1. iron dioxide (No. 46): r2SCAN meta-GGA cell volume V (Z = 4) 225.4 Å³, volume per atom 18.78 Å³
2. LaBi3Te6 (No. 11): r2SCAN+rVV10 volume of the conventional unit cell (Z = 2) 712.4 Å³, volume per atom 35.62 Å³
3. Mn3Al3Si2N8 (No. 156): r2SCAN meta-GGA unit cell volume (16 atoms) 170.7 Å³
4. GdPt (Pnma): AM05 unit cell volume (8 atoms) 175.0 Å³
5. HgCd5S3Se3 (No. 156): SCAN conventional cell volume (Z = 1) 323.9 Å³
6. YCoGa5 (No. 123): MS2 unit cell volume (Z = 1) 116.1 Å³
7. NaAlS2 (No. 166): r2SCAN+rVV10 unit cell volume (hexagonal axes, Z = 3) 212.3 Å³
8. Hf2Ge8TaMoF32 (P-1): r2SCAN+rVV10 volume of the unit cell (Z = 1) 638.0 Å³
9. PdAu2InSb (No. 156): MS-PBEl volume of the conventional unit cell (5 atoms) 103.6 Å³
10. MnHfF6 (No. 31): r2SCAN+U unit cell volume (Z = 2) 178.2 Å³
11. Tb2CoGa8 (No. 123): r2SCAN meta-GGA cell volume (Z = 1) 195.0 Å³
12. NbMo2S4 (C2/m): MS-PBEl cell volume (14 atoms) 234.0 Å³